First-principles data

* ErCoC (P4$_2$/mmc, tetragonal), under uniaxial strain of -1.6% in the [100] direction: r2SCAN (remark: doubtful: the cells may be in different spin or electronic states, so their differences needn't come from the stated change) density of states within about 0.2 eV of the Fermi level 0.524 states/eV per atom, spin polarisation near the Fermi level -41.76 %, largest spin moment on one atom 2.896 μB, energy relative to the unstrained cell 24.63 meV/atom, uniaxial stress, positive in tension -4.816 GPa
* TiNbMo$_2$O$_6$ (R3, rhombohedral), P = 2.5 GPa: PBEsol density of states within about 0.2 eV of the Fermi level 0.682 states/eV per atom, spin polarisation near the Fermi level -12.20 %, largest spin moment on one atom 0.359 μB
* TiWAlC (P$\bar{3}$m1, trigonal): WC density of states within about 0.2 eV of the Fermi level 0.340 states/eV per atom
* Mg$_3$Y$_3$Pt$_2$Al (P$\bar{6}$2m, hexagonal): PBEsol density of states within about 0.2 eV of the Fermi level 0.712 states/eV per atom, shear modulus (Hill average) 29.79 GPa, Young's modulus (Hill average) 79.42 GPa, elastic constant C11 109.2 GPa, elastic constant C12 57.80 GPa, elastic constant C13 70.05 GPa
* Zr$_2$RhCu$_3$Al$_2$ (P3m1, trigonal): optPBE-vdW density of states within about 0.2 eV of the Fermi level 0.614 states/eV per atom
* GaBSb$_2$ (R3m, rhombohedral): LDA density of states within about 0.2 eV of the Fermi level 0.061 states/eV per atom
* Hf3Ta3Si4 (Amm2), +2% uniaxial strain along [100]: optB88-vdW density of states within about 0.2 eV of the Fermi level 0.315 states/eV per atom
* Sc$_3$Te$_2$Se (P$\bar{3}$m1, trigonal), under uniaxial strain of -3% in the [0001] direction: rev-vdW-DF2 density of states within about 0.2 eV of the Fermi level 0.746 states/eV per atom, energy relative to the unstrained cell 3.595 meV/atom, uniaxial stress, positive in tension -1.611 GPa
* V$_3$Ir (Fm$\bar{3}$m, cubic), (110) surface, 6.3 Å thick: r2SCAN+rVV10 density of states within about 0.2 eV of the Fermi level 1.152 states/eV per atom
* Sn₂SSeTe₂ (P3m1), (0001) biaxial strain, ε∥ = +2%, ε⊥ = 0: r2SCAN+D3(BJ) density of states within about 0.2 eV of the Fermi level 0.164 states/eV per atom, energy relative to the unstrained cell 7.842 meV/atom, mean in-plane stress, positive in tension 2.188 GPa
* PdAg$_4$Sn (C2/m, monoclinic): HSE06 density of states within about 0.2 eV of the Fermi level 0.261 states/eV per atom
* Nb$_2$CdCl$_6$ (C2/m, monoclinic): r2SCAN+D3(BJ)+SOC density of states within about 0.2 eV of the Fermi level 0.305 states/eV per atom
* Zr$_3$TiAs$_4$ (P3m1, trigonal), P = 2.5 GPa: r2SCAN density of states within about 0.2 eV of the Fermi level 0.345 states/eV per atom
* InBi (P6$_3$/mmc, hexagonal): r2SCAN density of states within about 0.2 eV of the Fermi level 0.530 states/eV per atom, mean Fermi velocity 8.415 10⁵ m/s
* NiSb2Se6 (C2/m): r2SCAN+rVV10 density of states within about 0.2 eV of the Fermi level 0.423 states/eV per atom
* Y2ZnSn (P21/m): HSE06 density of states within about 0.2 eV of the Fermi level 0.725 states/eV per atom
* Cd$_4$Zn$_2$Al (I4/mmm, tetragonal), lattice fixed to that of Au$_4$Zn$_2$Al: PBEsol density of states within about 0.2 eV of the Fermi level 0.313 states/eV per atom
* PdPbI6 (R-3m): PBEsol (remark: doubtful: the average over energy may be far from the value at the Fermi level itself, and can even change the other way) density of states within about 0.2 eV of the Fermi level 0.431 states/eV per atom
* NbRh$_2$Hg (I4/mmm, tetragonal), biaxially strained by -1% in the (001) plane: BEEF-vdW density of states within about 0.2 eV of the Fermi level 0.471 states/eV per atom, mean Fermi velocity 5.244 10⁵ m/s, energy relative to the unstrained cell 2.168 meV/atom, mean in-plane stress, positive in tension -1.905 GPa
* NbW$_4$Mo (C2/m, monoclinic), P = 6 GPa: optB88-vdW density of states within about 0.2 eV of the Fermi level 0.413 states/eV per atom
* TiPtAl$_2$ (Fm$\bar{3}$m, cubic): r2SCAN density of states within about 0.2 eV of the Fermi level 0.453 states/eV per atom, mean Fermi velocity 4.317 10⁵ m/s, spin polarisation near the Fermi level 81.20 %
* CaLaYAg (P4mm, tetragonal): LDA density of states within about 0.2 eV of the Fermi level 1.151 states/eV per atom
* PtAsS (Pmn2$_1$, orthorhombic): r2SCAN density of states within about 0.2 eV of the Fermi level 0.563 states/eV per atom, Drude plasma energy (mean over directions) 4.044 eV, resistivity times mean free path, ρλ (mean over directions) 14.57 10⁻¹⁶ Ω m²
* TaAsSe (P4/nmm): HSE06 density of states within about 0.2 eV of the Fermi level 0.435 states/eV per atom